Li2MgO2 in P42/nmc
functional: r2SCAN
total spin moment: 0.00 μB/formula unit

Fe3Ni2Ta in Fmm2, No. 42
functional: PBEsol+SOC
remark: another spin order may be lower
total spin moment: 7.42 μB/formula unit

Mg2O6WZn in R3, No. 146
functional: r2SCANh
total spin moment: 0.00 μB/formula unit

Fe2Li2O5Se2Sr3 in I4/mmm, No. 139
functional: r2SCAN+SOC
remark: another spin order may be lower
total spin moment: 9.31 μB/formula unit

K2Hg5 in P4/mbm
functional: r2SCAN
total spin moment: 0.00 μB/formula unit

Mn2Ge in P63/mmc
functional: r2SCAN+rVV10
remark: other calculations of this phase find no net moment
total spin moment: 6.35 μB/formula unit

BaHgUBr6 in P-31c
functional: r2SCAN+rVV10
total spin moment: 2.00 μB/formula unit

Cu2Ga3Zr2 in Cmcm, No. 63
functional: r2SCAN+rVV10
total spin moment: 0.00 μB/formula unit